DFT results

Calculations on Sn6Nb6Sr in P6/mmm with r²SCAN yield a magnitude of the Nb quadrupole coupling constant of 82.1 MHz and a highest zero-field quadrupole resonance frequency of the Nb nuclei of 12.8 MHz.
With r²SCAN+rVV10, we obtain for In2SrSe4 in Cccm a magnitude of the In quadrupole coupling constant of 135 MHz and a highest zero-field quadrupole resonance frequency of the In nuclei of 21.8 MHz.
With r²SCAN, we obtain for Sn2AlSr in P21/m a magnitude of the Al quadrupole coupling constant of 4.70 MHz and a highest zero-field quadrupole resonance frequency of the Al nuclei of 1.33 MHz.
With r²SCAN, we obtain for NbRhGa in P-62m a magnitude of the Ga quadrupole coupling constant of 27.7 MHz and a highest zero-field quadrupole resonance frequency of the Ga nuclei of 14.0 MHz.
Calculations on MnSrS2 in Cmcm with r²SCAN yield a magnitude of the Mn quadrupole coupling constant of 17.7 MHz and a highest zero-field quadrupole resonance frequency of the Mn nuclei of 5.26 MHz.
Calculations on Ta4ZnGeC2 in P-6m2 with r²SCAN yield a magnitude of the Ge quadrupole coupling constant of 54.2 MHz, a highest zero-field quadrupole resonance frequency of the Ge nuclei of 9.04 MHz, a Vzz at the C nucleus of 0.05 ×10²¹ V/m² and an asymmetry parameter of the electric field gradient at C of 0.00.
Calculations on VSbS3 in Pnma with r²SCAN+rVV10 yield a magnitude of the Sb quadrupole coupling constant of 315 MHz and a highest zero-field quadrupole resonance frequency of the Sb nuclei of 93.2 MHz.
With r²SCAN, we obtain for Ru4NiV3 in I4/mmm a magnitude of the Ru quadrupole coupling constant of 31.6 MHz and a highest zero-field quadrupole resonance frequency of the Ru nuclei of 9.19 MHz.
With r²SCAN, we obtain for BaLa2Rh9 in R-3m a magnitude of the La quadrupole coupling constant of 16.7 MHz and a highest zero-field quadrupole resonance frequency of the La nuclei of 3.58 MHz.
With r²SCAN, we obtain for MgHfIn2 in P4/mmm a magnitude of the In quadrupole coupling constant of 250 MHz and a highest zero-field quadrupole resonance frequency of the In nuclei of 39.6 MHz.
Calculations on ZnGa2Al in P4/mmm with r²SCAN yield a magnitude of the Ga quadrupole coupling constant of 6.34 MHz, a highest zero-field quadrupole resonance frequency of the Ga nuclei of 3.17 MHz, a Vzz at the Al nucleus of 0.44 ×10²¹ V/m², an asymmetry parameter of the electric field gradient at Al of 0.00, a magnitude of the Al quadrupole coupling constant of 1.57 MHz and a highest zero-field quadrupole resonance frequency of the Al nuclei of 0.470 MHz.
Calculations on BiAu2Mg in P4/mmm with r²SCAN yield a magnitude of the Bi quadrupole coupling constant of 79.8 MHz and a highest zero-field quadrupole resonance frequency of the Bi nuclei of 13.3 MHz.